DFT results

Within r2SCAN, Zr6Cs12AsF33 (space group #1) is found to have a calculated energy gap of 1.6 eV.
cubic SrSnO3 (space group Pm-3m) was studied in HSE06, where its calculated energy gap equals 3.2 eV. Experimentally, SrSnO3 (Pnma) has a band gap of 4.16 eV.
mercurous chloride (HgCl) (space group #139) was studied in HSE06, where its calculated energy gap equals 3.4 eV. Measurements on HgCl (I4/mmm) find a band gap of 3.5 eV.
SnPdAu2 (space group #187) was studied in PBEsol, where its calculated energy gap equals 0.0 eV.